## V₂SiO₄ (Fd3̄m)
Meep, on r2SCAN+U with the gap of HSE06 results
wire-grid extinction ratio at 248 nm: 10.3 dB
wire-grid transmittance at 248 nm: 66 %